First-principles data

SrSeO4 (space group I41/a); r²SCAN; B/G 2.17; speed of longitudinal sound waves 5.21 km/s; speed of sound (transverse waves) 2.78 km/s; vm 3.11 km/s; Debye temperature 385 K; minimum phonon thermal conductivity 1.0 W/mK
YMg₁₁Pd (space group C2/m, monoclinic); r²SCAN; average volume of yttrium atoms by Bader partitioning 22.3 Å^3; average volume of magnesium atoms by Bader partitioning 14.1 Å^3; average volume of palladium atoms by Bader partitioning 71.7 Å^3
body-centered orthorhombic beryllium hydride, conduction electrons; HSE06 with spin–orbit coupling; Seebeck coefficient (1e+18 cm⁻³ doping, 600 K) -556 μV/K; Seebeck coefficient (1e+19 cm⁻³ doping, 600 K) -360 μV/K; Seebeck coefficient (1e+20 cm⁻³ doping, 600 K) -177 μV/K; Seebeck coefficient (1e+21 cm⁻³ doping, 600 K) -85 μV/K
NaHoS₂(101̄4) [R3̄m]/AgAlS₂(110) [I4̄2d] junction; r²SCAN+rVV10 with HSE06 band edges (remark: 4f levels left out); Ev(NaHoS₂) - Ev(AgAlS₂) -0.60 eV; Ec(NaHoS₂) - Ec(AgAlS₂) -0.68 eV
Sr3Al3Ge2SbO14 (space group P321), holes; HSE06 with spin–orbit coupling (remark: The holes are so heavy that they may hop rather than move in bands, which the calculation assumes); Seebeck coefficient (1e+18 cm⁻³ doping, 300 K) 748 μV/K; Seebeck coefficient (1e+19 cm⁻³ doping, 300 K) 550 μV/K; Seebeck coefficient (1e+20 cm⁻³ doping, 300 K) 354 μV/K; Seebeck coefficient (1e+21 cm⁻³ doping, 300 K) 166 μV/K
CaLaFeTaO₆ (space group Pc, monoclinic); r²SCAN+U; formation energy from the elements -3.16 eV/atom
ZrWN₂(1 1 2) slab (space group Pnma, orthorhombic); r²SCAN; work function 4.07 eV
Bi₄GeS₇ (space group Cm, monoclinic); r²SCAN with spin–orbit coupling (remark: The undoped crystal's own electrons and holes change the coefficient by 10 μV/K or more up to 10¹⁹ per cm³ at 600 K and up to 10²⁰ at 900 K, and the second set's often at heavier doping and lower temperature too. Those values, of which some even have their sign reversed, hang on the gap, and on giving electrons and holes the same relaxation time. r2SCAN usually makes a gap too narrow. HSE06 gives these bands a gap of 0.56 eV); S (undoped, τ ∝ 1/DOS, 300 K) -561 μV/K; S (undoped, τ ∝ 1/DOS, 600 K) -283 μV/K; S (undoped, τ ∝ 1/DOS, 900 K) -192 μV/K
niobium tetratelluride (space group P4/mcc, tetragonal); HSE06 with spin–orbit coupling; S (undoped, τ ∝ 1/DOS, 300 K) 1 μV/K; S (undoped, τ ∝ 1/DOS, 600 K) 0 μV/K; S (undoped, τ ∝ 1/DOS, 900 K) 0 μV/K
CsLiHgF₆ (space group P312, trigonal); PET-MAD-S 1.6 (machine-learned potential); compression modulus 26 GPa
Ca₄MgIn (space group C2/m, monoclinic); r²SCAN; worst-axis resistivity scaling figure of merit ρ0 × λ 32.4 ×10⁻¹⁶ Ω m²
V₂P₄S₁₃(0 1 1) slab (space group P1̄, triclinic), outermost layer 2 S, subsurface 2 S and S, from the bulk band edges; r²SCAN+rVV10; surface electron affinity χ 5.16 eV
manganese selenate (space group Pnma, orthorhombic); r²SCAN (remark: not the ground state); largest local spin magnetic moment μ_spin 4.335 Bohr magnetons; vs observed: ordered moment = 4.95 μB (β, ZnSO4 type, for Mn, 5 K, neutron diffraction)
Cu₂CdSiTe₂Se₂(0 0 1) slab (space group Fmm2, orthorhombic); r²SCAN+rVV10; surface energy per unit area 0.44 J m⁻²
FrLiS (space group P4/nmm, tetragonal); r²SCAN+rVV10 shifted to the HSE06 gap; lowest photon energy with direct absorption coefficient α_dir ≥ 1 μm⁻¹ 3.29 eV; computed absorption onset energy minus bandgap 0.05 eV; lowest photon energy with direct absorption coefficient α_dir ≥ 10 μm⁻¹ 3.99 eV; α_direct at λ = 589 nm 0.00 per μm; η_max of an ideal 0.5 μm thick solar cell (direct transitions only) 2.3 %
TiSiTe₃ (space group R3̄, rhombohedral); HSE; computed Eg^dir 1.41 eV; computed fundamental gap including spin–orbit effects 1.10 eV